Within MACE-MPA-0 (machine-learned potential), 3R-silver aluminum oxide is found to have a cell volume V (hexagonal axes, 12 atoms) of 138.2 Å³.
Within DFT (PBEsol), PbCdSn2Se4 (space group C2/m) is found to have a cell volume of 415.0 Å³ and a number of formula units Z of 2.
GaAlN2 (space group P4/mmm) was studied in r²SCAN+SOC, where its cell volume equals 35.34 Å³, its number of formula units Z equals 1 and its volume per atom equals 8.834 Å³.
Within HSEsol, LaZr (space group Pm-3m) is found to have a unit cell volume (2 atoms) of 55.38 Å³.
stannite-type Cu2CdSnTe4 was studied in DFT (PBE), where its unit cell volume equals 499.2 Å³ and its number of atoms in the cell equals 16.
Within BLYP, In2O6BrCl (space group R3m) is found to have a unit cell volume (hexagonal axes) of 627.0 Å³ and a number of formula units Z of 3.
HfV4Mo (space group F-43m) was studied in r2SCAN meta-GGA, where its unit cell volume equals 361.4 Å³, its number of formula units Z equals 4 and its volume per atom equals 15.06 Å³.
Ir6Zn3ZrAl2 (space group Immm) was studied in r²SCAN+SOC, where its cell volume V equals 340.1 Å³ and its number of formula units Z equals 2.
δ-TiH2 (space group Fm-3m) was studied in BLYP, where its conventional cell volume (12 atoms) equals 89.52 Å³ and its volume per atom equals 7.460 Å³.
Nb2MnCo5B2 (space group P4/mbm) was studied in r2SCAN meta-GGA, where its volume of the conventional unit cell (20 atoms) equals 219.2 Å³ and its volume per atom equals 10.96 Å³.
Within PET-OMat-S+D3(BJ) (machine-learned potential), BaSrZr2O6 (space group Amm2) is found to have a volume of the unit cell of 292.1 Å³ and a number of atoms in the cell of 20.
Within DFT (PBEsol), Ga4AlAs5 (space group Imm2) is found to have a unit cell volume of 460.4 Å³ and a number of formula units Z of 2.